Compound; Symmetry; Functional; Remark; Result
Hg2MgSe4Zn; No. 121; HSE12s; -; "cell volume 429.5 Å³; number of formula units Z 2"
CdCu2O4Sn; No. 12; DFT (PBE); -; cell volume (Z = 2) 231.2 Å³
BiCo2InNb2; No. 122; r²SCAN+rVV10; -; "cell volume (24 atoms) 425.8 Å³; volume per atom 17.74 Å³"
GePb3Se4; No. 123; DFT (PBEsol); -; cell volume (8 atoms) 214.0 Å³
NSe3Tl3; No. 160; PET-MAD-S 1.6 (machine-learned potential); -; "cell volume (hexagonal axes) 555.9 Å³; number of formula units Z 3"
Ir2OsRu; No. 148; DFT (r2SCAN); -; cell volume (hexagonal axes, 36 atoms) 502.9 Å³
BCr2LaO6; No. 155; MACE-MPA-0 (machine-learned potential); -; "cell volume (hexagonal axes) 333.1 Å³; number of atoms in the cell 30; volume per atom 11.10 Å³"
KNaTiF6; P21/c; DFT (r2SCAN); -; "cell volume 540.4 Å³; number of formula units Z 4"
Mn2Mo5Ru4Ta; No. 107; MACE-MPA-0 (machine-learned potential); -; "cell volume 348.6 Å³; number of atoms in the cell 24"
Al4AsP3; No. 160; DFT (PBE); -; "cell volume (hexagonal axes) 516.0 Å³; number of formula units Z 3"
B5InN6; No. 156; PBE+D3(BJ); -; "cell volume 127.9 Å³; number of atoms in the cell 12; volume per atom 10.65 Å³"
NiAs-type ScTe; No. 194; OFR2; -; cell volume (4 atoms) 99.69 Å³
Hf2CoZnGe2; P3m1; DFT-LDA; -; "cell volume 91.41 Å³; number of atoms in the cell 6"
AgCu3Se3; R-3; DFT (r2SCAN); -; cell volume (hexagonal axes, Z = 6) 800.9 Å³
HfZrCN; R3m; PET-OMat-S (machine-learned potential); -; cell volume (hexagonal axes, 12 atoms) 148.4 Å³
C15 Co2Ta; No. 227; DFT (r2SCAN); -; "cell volume 308.3 Å³; number of formula units Z 8"
C3HfV2; No. 164; BEEF-vdW; -; "cell volume 60.96 Å³; number of atoms in the cell 6; volume per atom 10.16 Å³"
AlBa3Pd3; No. 63; DFT (r2SCAN); -; cell volume (28 atoms) 793.5 Å³
In7P5Sb2; No. 160; HISS; -; "cell volume (hexagonal axes) 1159 Å³; number of atoms in the cell 42"
Pd; No. 225; r²SCAN+D4; -; "cell volume 59.40 Å³; number of atoms in the cell 4"
AuCuI2; No. 160; DFT (PBEsol); -; cell volume (hexagonal axes, 12 atoms) 356.4 Å³
Ba2O6SnTi; No. 123; DFT (PBE); -; cell volume (10 atoms) 139.0 Å³
CN4Ta2Ti3; No. 187; DFT (r2SCAN); doubtful; cell volume (Z = 1) 103.7 Å³
B2HfNb2Ru5; No. 65; DFT (r2SCAN); -; "cell volume 538.8 Å³; number of formula units Z 4"
N2TiY; No. 166; AM05; -; "cell volume (hexagonal axes) 137.4 Å³; number of formula units Z 3"
BRhRu2Y; No. 123; DFT (r2SCAN); -; "cell volume 72.80 Å³; number of formula units Z 1"
Te2TlY3; No. 71; r²SCAN+rVV10; -; cell volume (Z = 2) 351.5 Å³
AlRe2Ta; No. 225; DFT (r2SCAN); -; cell volume (16 atoms) 244.0 Å³
BrSSb; No. 62; PBE+D3(BJ); -; "cell volume 312.0 Å³; number of formula units Z 4"
CaMgTe2; No. 166; DFT-LDA; -; "cell volume (hexagonal axes) 334.5 Å³; number of atoms in the cell 12"
AlAs3In5P3; No. 156; DFT (r2SCAN); -; cell volume (12 atoms) 313.6 Å³
F6GaTl; No. 148; PET-MAD-S 1.6 (machine-learned potential); -; "cell volume (hexagonal axes) 318.2 Å³; number of formula units Z 3"